1. lanthanum palladium aluminum silicide LaPd2Al4Si [P4/nmm]: DFT (r2SCAN) nearest neighbours (Pd–Si) 2.43 Å, nearest neighbours (Pd–Al) 2.55 Å, nearest neighbours (La–Pd) 3.23 Å